r²SCAN + spin-orbit coupling gives Sr₆As₃P in P2₁/c a valence-band spin-splitting energy of 0.00 meV, a linear spin-splitting coefficient for holes of 0.00 eV Å, a conduction-band spin splitting of 0.00 meV and a conduction-band spin-splitting coefficient α of 0.00 eV Å. HSE gives CdSe(110) (F4̄3m) on top of CdZnTe₂(112) (P4̄m2) [zincblende (110)] (remark: not checked against measurements) an Ev(CdSe) - Ev(CdZnTe₂) of -0.89 eV and an Ec(CdSe) - Ec(CdZnTe₂) of -1.04 eV. r²SCAN+rVV10 with independent particles and HSE06's gap predicts that perovskite SrHfS3 in Pnma (gap: HSE06, wavelength: 248, thickness: 500) has a polarization-dependent absorption edge shift of 0.03 eV, an absorption coefficient at 248 nm of 88.15 per μm, a theoretical maximum solar cell efficiency for a film 500 nm thick of 14.7 % and an ion-clamped dielectric constant within the independent-particle approximation (IPA) of 7.11. r²SCAN predicts that hexagonal Y₂Co₁₇ has an atomic volume of 12.6 Å³ per atom. r²SCAN predicts that Y₂AuZn in P4/mmm has a single-crystal elastic constant C11 of 129 GPa, a single-crystal elastic constant C12 of 48.3 GPa, a single-crystal elastic constant C13 of 62.5 GPa, a single-crystal elastic constant C33 of 119 GPa, a single-crystal elastic constant C44 of 45.5 GPa and a single-crystal elastic constant C66 of 34.8 GPa. HSE06 + spin-orbit coupling gives n-type carriers in Ba₂Ti₃O₈ in C2/m a (S²σ/τ)_max at room temperature of 16 ×10¹⁰ W/(m K² s), a (S²σ/τ)_max at T = 600 K of 26 ×10¹⁰ W/(m K² s) and a (S²σ/τ)_max at T = 900 K of 31 ×10¹⁰ W/(m K² s). r²SCAN predicts that NbV₅C₃ (111) in C2/m has an E_surf of 2.80 J m⁻². HSE gives Ba3NiO4 in R-3c (-1.2% uniaxial strain along [11-20]) (remark: without LO-TO splitting) an ω_max(Γ) of 601 cm⁻¹.